Simulation summary

We ran LDA on NaAlTe2 (I4/mcm) and found that its unit-cell volume is 439.8 Å³ and its number of formula units Z is 4. When TiVGa (P63/mmc) is calculated with PBEsol, the unit cell volume (Z = 2) is 86.10 Å³ and the volume per atom is 14.35 Å³. When Fe3CoB4 (Imm2) is calculated with PET-OMat-S (machine-learned potential), the unit cell volume is 126.9 Å³, the number of atoms in the cell is 16 and the volume per atom is 7.930 Å³. We ran r²SCAN+rVV10 on Be2AsI (C2/m) and found that its volume of the conventional unit cell is 359.8 Å³ and its number of atoms in the cell is 16. We ran r2SCAN on AlBSb2 (P-4m2) and found that its volume of the conventional unit cell (Z = 1) is 94.70 Å³. We ran r²SCAN+U on BaCaVO(PO4)2 (P21/c) and found that its conventional cell volume is 730.8 Å³ and its number of atoms in the cell is 56. We ran MACE-MPA-0 (machine-learned potential) on monoclinic HfO2 and found that its unit cell volume is 141.0 Å³ and its number of formula units Z is 4. We ran r2SCAN on Fe6Pt2PdNi (P4mm) and found that its unit cell volume (Z = 1) is 130.1 Å³. When orthorhombic Ru2Si3 is calculated with PBEsol, the unit-cell volume is 545.8 Å³ and the number of formula units Z is 8. When CuAu-ordered GaP0.5As0.5 is calculated with GFN1-xTB (tight binding), the unit-cell volume is 92.69 Å³ and the number of atoms in the cell is 4. We ran PET-MAD-S 1.6 (machine-learned potential) on D022 NbPd3 (I4/mmm) and found that its cell volume is 122.4 Å³, its number of atoms in the cell is 8 and its volume per atom is 15.30 Å³. We ran PBEsol on Pd6CuAs (I4/mmm) and found that its cell volume V is 226.5 Å³, its number of formula units Z is 2 and its volume per atom is 14.15 Å³.